Crystal  Symmetry  Method  Remark  Result
MnFe3Co4  Im-3m  r2SCAN  -  avg. Bader vol. (Mn) 10.6 Å^3; avg. Bader vol. (Fe) 11.0 Å^3; avg. Bader vol. (Co) 12.1 Å^3
Y2CuAu3Ga4  P-4m2, No. 115  r2SCAN  -  stiffness matrix element C11 146 GPa; stiffness matrix element C12 74.7 GPa; stiffness matrix element C13 100 GPa; stiffness matrix element C33 151 GPa; stiffness matrix element C44 35.5 GPa; stiffness matrix element C66 30.1 GPa
Mo6Al7  R-3m, No. 166  r2SCAN+rVV10  -  D(E) averaged from about 0.4 eV below to about 0.4 eV above EF 0.530 states/eV per atom
Ra2ThS4  Pbam, No. 55  r2SCAN+rVV10  -  E above hull 13 meV/atom; cohesion energy 5.48 eV per atom; mass density 6.01 g cm⁻³; E_form (SOC) -2.331 eV per atom
Sc2InAuO6  P-1, No. 2  r2SCAN  -  mass density 7.029 g cm⁻³; average nearest-neighbour interatomic distance 2.031 Å; cell length a 3.313 Å; lattice parameter b 5.334 Å; unit-cell parameter c 6.817 Å; mean nearest-neighbour (NN) distance of scandium for a coordination number of 6 2.176 Å
Ba3Ag4As4  Immm, No. 71  r2SCAN+rVV10  -  ωp 1.49 eV; root-mean-square Fermi velocity 4.13 ×10⁵ m/s; ρ0 × λ 99.5 ×10⁻¹⁶ Ω m²; lowest plasma frequency ωp 0.26 eV; Drude plasma energy (maximum over directions) 2.01 eV; ρλ product along the best axis 57.0 ×10⁻¹⁶ Ω m²
Ag2AlS3  Imm2, No. 44  r2SCAN  -  dip position in the reflection spectrum 560 nm; reflectance at the dip 9 %
ZrB12  Fm-3m, No. 225  r2SCAN  -  α²F-weighted log-average phonon energy from r2SCAN 20.3 meV; London magnetic penetration depth of the defect-free crystal from r2SCAN 39 nm; intrinsic coherence length ξ0 from r²SCAN 180 nm; relative width of the superconducting gap distribution on the Fermi surface (r2SCAN functional) 11 %; r2SCAN-calculated λ × mean-squared phonon energy 1259 meV²
SrAgIn2  Cmcm, No. 63  r2SCAN  -  unscreened Drude plasma frequency ħω_p 4.00 eV; smallest principal Drude plasma energy ħω_p 3.57 eV; lowest bulk plasmon energy 10.90 eV; plasmonic FOM (−Re ε/Im ε) at 633 nm 0.14; solar absorptance of an opaque sample 38 %; visible light transmission (VLT) through a 10 nm film 23 %
MnCoP  Pnma, No. 62  r2SCAN  -  Im ε_inter at ħω = 3 eV 13; Im ε_inter at ħω = 5 eV 7.3
K2CaI2Br2  Immm, No. 71  HSE06  -  calculated band gap 4.1 eV
Rb2Hg2SnTe4  C2/m  r2SCAN+rVV10  -  E above hull 28 meV/atom; cohesion energy 2.45 eV per atom; mass density 6.24 g cm⁻³; E_form (SOC) -0.601 eV per atom
Ag3MoBr6Cl2  C2/m, No. 12  r2SCAN+U+rVV10  -  formation enthalpy -0.6 eV per atom
Sr3InP3  Cmce, No. 64  r2SCAN+rVV10  -  electron mass parallel to the c-axis 0.47 m0; me* along b 0.52 m0; electron effective mass along a 0.78 m0
Re3FeB4  P-6m2  r2SCAN  -  mass density 13.30 g cm⁻³; cohesion energy 6.75 eV per atom; total density of states (TDOS) at EF 0.41 per eV per atom
Rb3LiSc2Cl9  P-3m1, No. 164  r2SCAN+rVV10  -  mean atomic volume 26 Å³ per atom
Li6CrI8  I4/mmm, No. 139  r2SCAN+SOC  -  total spin magnetisation (μ₀M_spin) 0.11 T
Mg2Ta2O7  P-1, No. 2  r2SCAN  -  shortest Ta–O distance 1.87 Å; shortest Mg–O distance 1.96 Å
La3SbTe2  P-3m1  r2SCAN+rVV10  metallic, and in good metals electrons carry most of the heat  bulk modulus divided by modulus of rigidity 1.97; longitudinal elastic wave velocity (vl) 3.94 km s⁻¹; sound velocity vT (shear mode) 2.17 km s⁻¹; average sound velocity 2.42 km s⁻¹; θ_Debye 222 K; theoretical minimum κL 0.44 W/m·K
NaCuZnF6  P-31c, No. 163  HSE06  -  calculated minimum direct energy gap 3.84 eV
V6Cr5Co  Immm  r2SCAN+SOC  -  magnetocrystalline anisotropy constant 0.0085 MJ/m³; magnetic anisotropy ΔE 0.0007 meV per magnetic atom; total spin magnetisation (μ₀M_spin) 0.17 T
CuAu6Sb  P4/mmm, No. 123  r2SCAN  -  Im ε_inter at ħω = 0.5 eV 108; Im ε_inter at ħω = 0.75 eV 85; Im ε_inter at ħω = 1 eV 52; Im ε_inter at ħω = 1.25 eV 35; Im ε_inter at ħω = 1.5 eV 20; Im ε_inter at ħω = 2 eV 13
K3Sr3OsO8  R-3m, No. 166  r2SCAN  -  Os-site μ_spin magnitude (incl. SOC) 0.38 μ_B; net spin magnetic moment including spin–orbit interaction 0.84 μB per formula unit
Ca3Ag2AuIn3  P-62m, No. 189  r2SCAN  -  spectral width of the hyperbolic regime 0.00 eV; mean interband ε″ (800–2500 nm) 38